Computed values

DFT-PBEsol run on Zn2Sn3SeSTe3 [Cm], on the lattice of Pb3Zn2SeSTe3 finished: min. optical phonon freq. at Γ (imag. as negative) = 26.86 cm-1
DFT-r2SCAN run on PtMo4Ta5 [P4/mmm] finished: width of the photon-energy range with hyperbolic dispersion = 0.00 eV, mean imaginary part of the interband dielectric function from 800 to 2500 nm = 58
DFT-r2SCAN run on TaNaCs2Te3Se [Cm] finished: CBM effective mass = 0.78 m_0
DFT-r2SCAN run on BiYCa2O6 [R-3] finished: energy offset between the first and second valence bands = 0.00 eV
r²SCAN with HSE06 band edges run on lambda-praseodymium orthoborate, Pr self-interstitial, in the growth that favours it most finished: ΔE_f(q = -3) with the Fermi energy at the VBM = 24.66 eV
DFT-r2SCAN run on InCu5 [P-62m] finished: distance between nearest copper atoms = 2.55 Å, Cu–In nearest-neighbor distance = 2.66 Å
r²SCAN+rVV10 run on Hf3In2Se6 [C2/m] finished: Hf–Se nearest-neighbor distance = 2.68 Å, In–Se nearest-neighbor distance = 3.18 Å
r²SCAN+rVV10 run on Bi4Zr3Hf [Pmmn] finished: mean Bader charge on hafnium atoms = 1.11 e, mean Bader charge on zirconium atoms = 1.17 e, mean Bader charge on bismuth atoms = -1.16 e
DFT-r2SCAN run on ZnCu4Ni4 [I4/mmm] finished: K_0 = 183 GPa
DFT-r2SCAN run on KFrN4 [I4_1/amd] finished: net magnetization = 0.3 μ_B/atom
rVV10 run on PtTaSe3Te [Cm], -1.2% biaxial strain in the (100) plane finished: min. optical phonon freq. at Γ (imag. as negative) = 66.90 cm-1
DFT-r2SCAN run on beta-trisilicon tetranitride, Si–Ti defect pair (Si_{N}–Ti_{Si}) (remark: some electrons of Si_N–Ti_Si(-3) may be the host's own; some electrons of Si_N–Ti_Si(-4) may be the host's own; Si_N–Ti_Si(-4) may not be converged) finished: (4-/3-) transition level above the valence band = 4.98 eV
DFT-r2SCAN run on Ti12RhGa3 [P4/mmm] finished: mean Bader basin volume V_Bader of Ti = 13.6 Å³, mean Bader basin volume V_Bader of Rh = 26.5 Å³, mean Bader basin volume V_Bader of Ga = 22.8 Å³
r²SCAN+rVV10 run on InCa2SbP [P2_1/m] finished: resistivity–mean free path product along the worst axis = 694 ×10⁻¹⁶ Ω m²
DFT-r2SCAN run on In9Pt4La11 [Cmmm] finished: formation energy = -0.9 eV per atom
DFT-r2SCAN run on In2Pd2HfScLi2 [P-4m2] finished: imaginary part of the interband dielectric function at 0.5 eV = 14, imaginary part of the interband dielectric function at 0.75 eV = 3.0, imaginary part of the interband dielectric function at 1 eV = 1.4, imaginary part of the interband dielectric function at 1.25 eV = 1.6, imaginary part of the interband dielectric function at 1.5 eV = 8.9, imaginary part of the interband dielectric function at 2 eV = 21
DFT-r2SCAN run on Al4AgNa2Si2 [P4/nmm] finished: formation energy = -0.1 eV per atom
DFT-r2SCAN run on Ta2Pr5O12 [C2/m] finished: DOS effective mass m_d* of the conduction band = 8.7 m_0, CB effective density of states at 300 K = 6.4e+20 cm⁻³, energy of the next same-spin conduction band above the lowest conduction band = 0.42 eV, hole effective mass m_h* = 5.9 m_0, valence-band density-of-states effective mass = 9.2 m_0, effective valence band density of states (300 K) = 7e+20 cm⁻³
DFT-r2SCAN run on Al3PdCa [I4mm] finished: density of states at the Fermi level = 0.39 per eV per atom
DFT-r2SCAN run on AlHfGe [Cmcm] finished: C44 = 58.9 GPa, C55 = 135 GPa, C66 = 79.7 GPa
DFT-r2SCAN run on Ca3Ga5 [Cmcm] finished: square root of the a-axis mean-square displacement of Ca at 298 K = 0.099 Å, rms vibrational amplitude of Ca in the b direction at 298 K = 0.098 Å, Ca c-axis RMS displacement at 298 K = 0.100 Å, square root of the a-axis mean-square displacement of Ga at 298 K = 0.091 Å, rms vibrational amplitude of Ga in the b direction at 298 K = 0.096 Å, Ga c-axis RMS displacement at 298 K = 0.095 Å
DFT-r2SCAN run on MgLiNa2H5 [Cmc2_1] finished: electron effective mass along a = 0.39 m_0, c-axis electron effective mass = 1.2 m_0
r²SCAN+rVV10 run on CuRb2Cl3 [Pnma] (remark: without LO-TO splitting) finished: top zone-centre optical mode = 234 cm-1
DFT-r2SCAN run on W2Si [I4/mcm] finished: C11 = 484 GPa, C12 = 234 GPa, C13 = 199 GPa, C33 = 460 GPa, C44 = 158 GPa, C66 = 156 GPa
r²SCAN + spin-orbit coupling run on SrB12H12 (strontium closo-dodecaborate) [P31c] finished: spin-splitting energy ΔE (VB) = 0.00 meV, magnitude of the conduction-band spin splitting = 0.00 meV
r²SCAN+rVV10 run on rhombohedral RbLaO2 (10-14) with an orthorhombic Ti3B4 (001) overlayer, coincidence cell 2 finished: shortest distance across the interface = 1.93 Å, interfacial dipole shift = 3.27 eV
HSE06 + spin-orbit coupling run on ZnCdMg2O4 [I-42m], negative charge carriers (e⁻) finished: thermoelectric power at 300 K and a carrier density of 1e+18 cm⁻³ = -340 μV K⁻¹, thermoelectric power at 300 K and a carrier density of 1e+19 cm⁻³ = -157 μV K⁻¹, thermoelectric power at 300 K and a carrier density of 1e+20 cm⁻³ = -44 μV K⁻¹
DFT-PBEsol run on Zn3MgO4 [Cmmm], -0.8% uniaxial strain along [100] finished: mean atomic volume = 10 A^3/atom
r²SCAN with HSE06 band edges run on AlGaSrS4 [P4/nbm], substitutional N on the S site (remark: further charges may be stable) finished: 0–0 transition energy for electron capture starting from charge state 0 = 2.32 eV, reorganisation energy λ for electron capture by a centre of charge 0 = 1.04 eV, avg. phonon energy (e⁻ capture at q = 0) = 33 meV, lower bound to the Huang-Rhys S factor for electron capture at a centre in charge state 0 = 31.7, classical barrier height E_b for radiationless electron capture at defect charge 0 = 0.40 eV, photoluminescence peak energy for radiative recombination of a conduction-band electron with the defect in charge state 0 = 1.28 eV
r²SCAN+rVV10 run on SrIn2Se2S2 [Cccm] finished: band-gap shift per unit pressure = 33.5 meV/GPa, calculated derivative of the band gap with respect to ln V = -1.18 eV, calculated direct band gap deformation potential ∂E_g,dir/∂ln V = -1.48 eV, bulk modulus B = 35.2 GPa
DFT-r2SCAN run on IrInScO6 [P-31c], at 600 K finished: ω at 50% κ_ph accumulation = 65 cm-1, ω at 90% κ_ph accumulation = 155 cm-1
DFT-r2SCAN run on WNb3Ta2 [Cmmm] finished: imaginary part of the interband dielectric function at 0.5 eV = 55, imaginary part of the interband dielectric function at 0.75 eV = 20, imaginary part of the interband dielectric function at 1 eV = 11, imaginary part of the interband dielectric function at 1.25 eV = 10, imaginary part of the interband dielectric function at 1.5 eV = 12, imaginary part of the interband dielectric function at 2 eV = 17